{"compound": "Zr2V4Zn3C3", "space_group": "C2/c", "method": "r2SCAN", "ρλ along the worst axis [×10⁻¹⁶ Ω m²]": 36.5, "transport spin polarization P_t [%]": -3}